Computed values

r²SCAN+rVV10 with HSE06 band edges predicts that an Al-for-Ti substitution in cubic TiTlLi3S4 (P-43m) (remark: further charges may be stable) has a (0/−1) level relative to the valence band maximum of 1.25 eV and a (0/−1) level's depth below the conduction band minimum of 2.36 eV.
r2SCAN gives orthorhombic CuSi2P3 (Imm2) a bulk/shear modulus ratio of 1.66, a longitudinal speed of sound of 7.60 km s⁻¹, a v_t of 4.39 km s⁻¹, an average acoustic velocity of 4.88 km s⁻¹, a Debye temperature θ_D of 555 K and a minimum lattice thermal conductivity of 1.3 W m⁻¹ K⁻¹.
r2SCAN predicts that layered perovskite Ti3La2K2O10 has a r2SCAN-calculated gap in the absence of spin-orbit effects of 2.51 eV. Experimentally, it has a band gap of 3.6 eV (Ruddlesden-Popper, undoped).
HSE06 with spin–orbit coupling predicts that tetragonal ZnBeGe2As4 (I-4) has a thermopower S (undoped, a direction, 600 K) of -249 μV K⁻¹, a thermopower S (undoped, a direction, 900 K) of -136 μV K⁻¹, a Seebeck coefficient along c at zero doping and T = 600 K of -46 μV K⁻¹ and a Seebeck coefficient along c at zero doping and T = 900 K of 20 μV K⁻¹.
rVV10 predicts that monoclinic Sn3S4Se2 (C2/m) has a lowest ω_opt(Γ) (< 0 if imaginary) of 43.68 1/cm.
r2SCAN gives tetragonal In2Mg4Ca (P42/mnm) a color coordinate L* of 87, a color coordinate a* of -2, a CIELAB yellow-blue coordinate b* of 0.00 and a CIE 1976 a,b chroma of 2.
r2SCAN gives orthorhombic Ni7FeN (Pmma) a cell volume per atom of 10.4 Å³ per atom.
r2SCAN predicts that orthorhombic ZnCaBaSb2 (Cmc21) has a lowest ω_opt(Γ) (< 0 if imaginary) of 50.40 1/cm, a directionally averaged lattice thermal conductivity κ_L at room temperature of 1.814 W m⁻¹ K⁻¹ and an orientation-averaged phonon thermal conductivity at room temperature for isotopically pure material of 1.831 W m⁻¹ K⁻¹.
r²SCAN+rVV10 gives MgZnSn2As4 (I-4) a specific heat at constant volume at 298 K of 0.298 J/(g K).
r²SCAN with HSE06 band edges predicts that crystalline PtW on top of a-HfO2, with 7 interfacial O atoms per nm² (remark: a learned potential made the glass; doubtful) has a barrier height Φ_Bp of 2.458 eV.
r2SCAN predicts that the (110) surface of C15 LaRh2 (Fd-3m) (ending in half a plane of Rh over LaRh) has a work function of 3.49 eV.
RPBE gives orthorhombic NiTa2S5 (Cmcm) (remark: it relaxed far from the starting structure) a formation enthalpy of -0.90 eV per atom.
r2SCAN gives the (100) monoclinic Zn2CdMgS4 surface (Pc) a surface formation energy of 0.51 J/m^2.
r²SCAN+rVV10 predicts that trigonal SnAs4Te7 (P-3m1) has a calculated band-gap energy of 0.26 eV.
r²SCAN+rVV10 gives orthorhombic Mg3Rb2GeAs4 (C222) an average volume of rubidium atoms by Bader partitioning of 29.4 Å³, an average volume of magnesium atoms by Bader partitioning of 6.7 Å³, an average volume of germanium atoms by Bader partitioning of 19.6 Å³ and an average volume of arsenic atoms by Bader partitioning of 42.6 Å³.
r²SCAN+rVV10 predicts that triclinic C12H16N6O20Zn (P-1) has an electron mass 6° off the a-axis of 3.6 m_0 and an effective electron mass at 6° to the b* axis of 7.8 m_0.